Simulation summary

Ba<sub>4</sub>Ga<sub>4</sub>SnSe<sub>12</sub> in P-42<sub>1</sub>c, #114 by r²SCAN+rVV10 => 1D u<sub>rms</sub>(Ba) at 298 K 0.124 Å, 1D u<sub>rms</sub>(Ga) at 298 K 0.110 Å, 1D u<sub>rms</sub>(Sn) at 298 K 0.111 Å, 1D u<sub>rms</sub>(Se) at 298 K 0.119 Å